First-principles data

compound	space group	functional	result
monoclinic KInSnS$_{4}$	P2$_{1}$/m, monoclinic	PBE	volume of the conventional unit cell (Z = 2) 387.7 Å³
monoclinic yttrium pyrogermanate	P2$_{1}$/m, monoclinic	MACE-MPA-0 (machine-learned potential)	volume of the conventional unit cell 313.9 Å³; number of atoms in the cell 22